Simulation summary

When Bi4GeSe7 (#164) is calculated with r2SCAN+rVV10, the unit cell volume is 335.4 Å³, the number of formula units Z is 1 and the volume per atom is 27.95 Å³.